orthorhombic In4AlP4Sb [Imm2] by GFN1-xTB (tight binding) → volume of the unit cell 528.8 Å³, number of formula units Z 2
monoclinic Ca14Ti13H2O39 [Pm] by r2SCAN+U → volume of the unit cell (Z = 1) 790.2 Å³
orthorhombic Ge2ZrTiO6 [Pmm2] by MACE-MPA-0 (machine-learned potential) → volume of the unit cell 138.2 Å³, number of formula units Z 1
Zn5CdSnO8 [Immm] by PBEsol → volume of the unit cell (30 atoms) 336.4 Å³